Calculated properties

crystal; symmetry; method; band narrowing at EF from r2SCAN to G0W0 [%]; width of the occupied bands in r²SCAN-based single-shot GW [eV]; Fermi-level renormalisation factor Z from single-shot GW on r²SCAN
BiO2F; #123; G₀W₀@r²SCAN; -1; 12.22; 0.48
CdIn5S8; #216; G₀W₀@r²SCAN; -9; 1.68; 0.67